Computed values

NASICON-type LZP (space group R-3c, rhombohedral) by r2SCAN → electron effective mass for density of states calculations 4.6 m_e, conduction band effective density of states Nc at 300 K 2.5e+20 cm^-3, gap to the next-higher conduction band 0.06 eV, effective mass (holes) 2.3 m_e, m*_DOS,h 2.8 m_e, effective DOS Nv (T = 300 K) 1.2e+20 cm^-3
C12H21NO (space group P21) by r²SCAN+rVV10 → electron effective mass for density of states calculations 3.5 m_e, conduction band effective density of states Nc at 300 K 1.7e+20 cm^-3, gap to the next-higher conduction band 0.18 eV, effective mass (holes) 6.1 m_e, m*_DOS,h 7.4 m_e, effective DOS Nv (T = 300 K) 5.1e+20 cm^-3
SnP3O9 (space group P312, trigonal) by r2SCAN → electron effective mass for density of states calculations 1.3 m_e, conduction band effective density of states Nc at 300 K 3.9e+19 cm^-3, gap to the next-higher conduction band 1.67 eV, m*_DOS,h 23 m_e, effective DOS Nv (T = 300 K) 2.8e+21 cm^-3, energy separation between the two highest valence bands 1.36 eV
C13H9IN2O2 (space group P-1) by r²SCAN+rVV10 → electron effective mass for density of states calculations 11 m_e, conduction band effective density of states Nc at 300 K 9.6e+20 cm^-3, gap to the next-higher conduction band 0.00 eV, effective mass (holes) 11 m_e, m*_DOS,h 11 m_e, effective DOS Nv (T = 300 K) 9.4e+20 cm^-3
Tl2OsO2F4 (space group C2/m, monoclinic) by r2SCAN → electron effective mass for density of states calculations 2.7 m_e, conduction band effective density of states Nc at 300 K 1.1e+20 cm^-3, gap to the next-higher conduction band 0.24 eV, effective mass (holes) 12 m_e, m*_DOS,h 17 m_e, effective DOS Nv (T = 300 K) 1.8e+21 cm^-3
Rb3PdH5 (space group P4/mbm, tetragonal) by r2SCAN → electron effective mass for density of states calculations 2.2 m_e, conduction band effective density of states Nc at 300 K 8e+19 cm^-3, gap to the next-higher conduction band 0.00 eV, effective mass (holes) 1.2 m_e, m*_DOS,h 1.1 m_e, effective DOS Nv (T = 300 K) 3e+19 cm^-3
Li2AgAsS4 (space group I-42m, tetragonal) by r2SCAN → electron effective mass for density of states calculations 1.2 m_e, conduction band effective density of states Nc at 300 K 3.5e+19 cm^-3, gap to the next-higher conduction band 1.52 eV, effective mass (holes) 1.5 m_e, m*_DOS,h 3.9 m_e, effective DOS Nv (T = 300 K) 1.9e+20 cm^-3
In6SnTe10 (space group C2, monoclinic) by r²SCAN+rVV10 → electron effective mass for density of states calculations 1.3 m_e, conduction band effective density of states Nc at 300 K 3.6e+19 cm^-3, gap to the next-higher conduction band 0.12 eV, effective mass (holes) 1.3 m_e, m*_DOS,h 1.6 m_e, effective DOS Nv (T = 300 K) 5.3e+19 cm^-3
Na6P4O10·4H2O (space group P-1) by r2SCAN → electron effective mass for density of states calculations 8.1 m_e, conduction band effective density of states Nc at 300 K 5.8e+20 cm^-3, gap to the next-higher conduction band 0.53 eV, effective mass (holes) 6.4 m_e, m*_DOS,h 10 m_e, effective DOS Nv (T = 300 K) 8.1e+20 cm^-3
KNaSO4 (space group P-3m1, trigonal) by r2SCAN → electron effective mass for density of states calculations 0.54 m_e, conduction band effective density of states Nc at 300 K 9.9e+18 cm^-3, gap to the next-higher conduction band 2.17 eV, effective mass (holes) 6.4 m_e, m*_DOS,h 19 m_e, effective DOS Nv (T = 300 K) 2.2e+21 cm^-3
Pb4HgF10 (space group R-3m, rhombohedral) by r2SCAN → electron effective mass for density of states calculations 1.9 m_e, conduction band effective density of states Nc at 300 K 6.6e+19 cm^-3, gap to the next-higher conduction band 2.59 eV, effective mass (holes) 6.7 m_e, m*_DOS,h 19 m_e, effective DOS Nv (T = 300 K) 2.1e+21 cm^-3
Rb2SrMnBr6 (space group Fm-3m, cubic) by r²SCAN+U+rVV10 → electron effective mass for density of states calculations 0.63 m_e, conduction band effective density of states Nc at 300 K 1.3e+19 cm^-3, separation between the lowest conduction band and the next one of the same spin 0.02 eV, effective mass (holes) 7.7 m_e, m*_DOS,h 12 m_e, effective DOS Nv (T = 300 K) 9.8e+20 cm^-3
LiCe2AgO2Te2 (space group P-4m2, tetragonal) by r2SCAN → electron effective mass for density of states calculations 1.8 m_e, conduction band effective density of states Nc at 300 K 6e+19 cm^-3, separation between the lowest conduction band and the next one of the same spin 0.04 eV, energy separation to the opposite-spin conduction band minimum 0.60 eV, m*_DOS,h 18 m_e, effective DOS Nv (T = 300 K) 2e+21 cm^-3
LiScZrS4 (space group Imma, orthorhombic) by r2SCAN → electron effective mass for density of states calculations 0.54 m_e, conduction band effective density of states Nc at 300 K 1e+19 cm^-3, gap to the next-higher conduction band 0.08 eV, effective mass (holes) 1.0 m_e, m*_DOS,h 2.2 m_e, effective DOS Nv (T = 300 K) 8.1e+19 cm^-3
FePdSbO6 (space group P-31c, trigonal) by r²SCAN+U → electron effective mass for density of states calculations 13 m_e, conduction band effective density of states Nc at 300 K 1.2e+21 cm^-3, separation between the lowest conduction band and the next one of the same spin 0.00 eV, effective mass (holes) 2.5 m_e, m*_DOS,h 5.6 m_e, effective DOS Nv (T = 300 K) 3.3e+20 cm^-3
Ca2TmTaO6 (space group P21/c) by r2SCAN → electron effective mass for density of states calculations 1.0 m_e, conduction band effective density of states Nc at 300 K 2.7e+19 cm^-3, gap to the next-higher conduction band 0.07 eV